Computed values

Within r²SCAN, F3KOTe (#4) is found to have a principal EFG component Vzz at the O site of 11.3 ×10²¹ V/m², an EFG asymmetry parameter η at the O site of 0.30, an unsigned quadrupole coupling constant (QCC) of O of 6.97 MHz and a highest O NQR frequency of 2.06 MHz. Within r2SCAN+rVV10, HoRbTe2 (#166) is found to have a principal EFG component Vzz at the Rb site of -3.63 ×10²¹ V/m², an EFG asymmetry parameter η at the Rb site of 0.00, an unsigned quadrupole coupling constant (QCC) of Rb of 11.7 MHz, a highest Rb NQR frequency of 5.87 MHz, a principal EFG component Vzz at the Te site of -0.64 ×10²¹ V/m² and an EFG asymmetry parameter η at the Te site of 0.00. NaHP2O6 (C2/c) was studied in r²SCAN, where its principal EFG component Vzz at the Na site equals -1.78 ×10²¹ V/m², its EFG asymmetry parameter η at the Na site equals 0.22, its unsigned quadrupole coupling constant (QCC) of Na equals 4.48 MHz, its highest Na NQR frequency equals 2.26 MHz, its principal EFG component Vzz at the H site equals 0.58 ×10²¹ V/m² and its EFG asymmetry parameter η at the H site equals 0.33. Within r²SCAN, Mo2PdRh (#123) is found to have a principal EFG component Vzz at the Mo site of 0.35 ×10²¹ V/m², an EFG asymmetry parameter η at the Mo site of 0.00, an unsigned quadrupole coupling constant (QCC) of Mo of 0.186 MHz, a highest Mo NQR frequency of 0.056 MHz, a principal EFG component Vzz at the Rh site of 0.04 ×10²¹ V/m² and a principal EFG component Vzz at the Pd site of -0.75 ×10²¹ V/m². Within r2SCAN+rVV10, Ba2BrHO (#67) is found to have a principal EFG component Vzz at the Ba site of 10.6 ×10²¹ V/m², an EFG asymmetry parameter η at the Ba site of 0.08, an unsigned quadrupole coupling constant (QCC) of Ba of 60.4 MHz, a highest Ba NQR frequency of 30.2 MHz, a principal EFG component Vzz at the O site of -1.05 ×10²¹ V/m² and an EFG asymmetry parameter η at the O site of 0.89. F6K2NaPb (#14) was studied in r²SCAN, where its principal EFG component Vzz at the K site equals -1.18 ×10²¹ V/m², its EFG asymmetry parameter η at the K site equals 0.34, its unsigned quadrupole coupling constant (QCC) of K equals 1.72 MHz, its highest K NQR frequency equals 0.878 MHz, its principal EFG component Vzz at the Na site equals -0.154 ×10²¹ V/m² and its EFG asymmetry parameter η at the Na site equals 0.21. AlSiY2 (#26) was studied in r²SCAN, where its principal EFG component Vzz at the Si site equals -0.87 ×10²¹ V/m². Cr2Mg3O8 (#20) was studied in r2SCAN+U, where its principal EFG component Vzz at the Cr site equals 7.68 ×10²¹ V/m², its EFG asymmetry parameter η at the Cr site equals 0.57, its unsigned quadrupole coupling constant (QCC) of Cr equals 27.8 MHz and its highest Cr NQR frequency equals 14.7 MHz.